compound	symmetry	case	functional	remark	result	observed
Ti2AgIn	P4/mmm, No. 123	-	SevenNet-l3i5 (machine-learned potential)	-	elastic modulus C44 49.44 GPa; Hill-averaged Poisson ratio 0.365; longitudinal wave speed c_L in a polycrystal 4.495 km s⁻¹; speed of sound (shear waves, polycrystal) 2.074 km s⁻¹; elastic-constant Debye temperature T_D 264.0 K	-
Ti6Ge2Pt	P-62m, No. 189	at the lattice parameters of Ti6Ge2Si	PET-MAD-S 1.6 (machine-learned potential)	-	elastic modulus C44 79.82 GPa; Hill-averaged Poisson ratio 0.325; longitudinal wave speed c_L in a polycrystal 5.477 km s⁻¹; speed of sound (shear waves, polycrystal) 2.788 km s⁻¹; elastic-constant Debye temperature T_D 368.0 K	-
HgZn5Se2Te4	P3m1, No. 156	-	PET-OMAD-S (machine-learned potential)	-	elastic modulus C44 18.13 GPa; Hill-averaged Poisson ratio 0.315; longitudinal wave speed c_L in a polycrystal 3.592 km s⁻¹; speed of sound (shear waves, polycrystal) 1.865 km s⁻¹; elastic-constant Debye temperature T_D 206.8 K	-
CaPd2PAs	I4mm, No. 107	-	MACE-MPA-0 (machine-learned potential)	-	elastic modulus C44 26.19 GPa; Hill-averaged Poisson ratio 0.376; longitudinal wave speed c_L in a polycrystal 4.364 km s⁻¹; speed of sound (shear waves, polycrystal) 1.943 km s⁻¹; elastic-constant Debye temperature T_D 248.2 K	-
KBiZr2O6	R3, No. 146	-	MACE-MPA-0 (machine-learned potential)	-	elastic modulus C44 48.92 GPa; Hill-averaged Poisson ratio 0.255; longitudinal wave speed c_L in a polycrystal 5.357 km s⁻¹; speed of sound (shear waves, polycrystal) 3.071 km s⁻¹; elastic-constant Debye temperature T_D 413.0 K	-
Lu2SbO2	I4/mmm	-	SevenNet-0 (machine-learned potential)	-	elastic modulus C44 12.61 GPa; Hill-averaged Poisson ratio 0.349; longitudinal wave speed c_L in a polycrystal 3.262 km s⁻¹; speed of sound (shear waves, polycrystal) 1.571 km s⁻¹; elastic-constant Debye temperature T_D 198.0 K	-
SrCaLa2Cu	P4/mmm, No. 123	-	MACE-MPA-0 (machine-learned potential)	-	elastic modulus C44 11.33 GPa; Hill-averaged Poisson ratio 0.326; longitudinal wave speed c_L in a polycrystal 3.186 km s⁻¹; speed of sound (shear waves, polycrystal) 1.619 km s⁻¹; elastic-constant Debye temperature T_D 160.6 K	-
Hf2WS5Te	P3m1, No. 156	-	rVV10	-	elastic modulus C44 12.85 GPa; Hill-averaged Poisson ratio 0.244	-
Hf2PdCu2	P4/mbm, No. 127	-	SevenNet-l3i5 (machine-learned potential)	doubtful: it relaxed to a cell whose proportions differ from the given one's by over 8%	elastic modulus C44 50.07 GPa; Hill-averaged Poisson ratio 0.389; longitudinal wave speed c_L in a polycrystal 4.214 km s⁻¹; speed of sound (shear waves, polycrystal) 1.799 km s⁻¹; elastic-constant Debye temperature T_D 237.9 K	-
PtAl4Si	R-3m	-	PET-OMat-S (machine-learned potential)	-	elastic modulus C44 40.44 GPa; Hill-averaged Poisson ratio 0.320; longitudinal wave speed c_L in a polycrystal 5.335 km s⁻¹; speed of sound (shear waves, polycrystal) 2.747 km s⁻¹; elastic-constant Debye temperature T_D 350.8 K	-
Hf3Cr2C2N3	R3m, No. 160	-	MACE-MPA-0 (machine-learned potential)	-	elastic modulus C44 156.3 GPa; Hill-averaged Poisson ratio 0.238; longitudinal wave speed c_L in a polycrystal 6.265 km s⁻¹; speed of sound (shear waves, polycrystal) 3.671 km s⁻¹; elastic-constant Debye temperature T_D 552.2 K	-
wurtzite zinc telluride	-	-	Stillinger-Weber (force field)	-	elastic modulus C44 18.49 GPa; Hill-averaged Poisson ratio 0.327; longitudinal wave speed c_L in a polycrystal 3.719 km s⁻¹; speed of sound (shear waves, polycrystal) 1.887 km s⁻¹; elastic-constant Debye temperature T_D 206.5 K	ZnTe (F-43m): Poisson's ratio 0.31, longitudinal speed of sound 3.8 km/s (298 K), Debye temperature 222 K
Cd5HgTe6	P3m1, No. 156	-	PET-MAD-S 1.6 (machine-learned potential)	-	elastic modulus C44 11.11 GPa; Hill-averaged Poisson ratio 0.342; longitudinal wave speed c_L in a polycrystal 3.065 km s⁻¹; speed of sound (shear waves, polycrystal) 1.502 km s⁻¹; elastic-constant Debye temperature T_D 153.1 K	-
ZrAl2Ge	I4/mmm, No. 139	-	PET-OMAD-S (machine-learned potential)	-	elastic modulus C44 59.56 GPa; Hill-averaged Poisson ratio 0.234; longitudinal wave speed c_L in a polycrystal 6.077 km s⁻¹; speed of sound (shear waves, polycrystal) 3.580 km s⁻¹; elastic-constant Debye temperature T_D 458.8 K	-
La2RhPd	P4/mmm, No. 123	-	PET-OMat-S (machine-learned potential)	-	elastic modulus C44 5.84 GPa; Hill-averaged Poisson ratio 0.423; longitudinal wave speed c_L in a polycrystal 3.266 km s⁻¹; speed of sound (shear waves, polycrystal) 1.192 km s⁻¹; elastic-constant Debye temperature T_D 139.7 K	-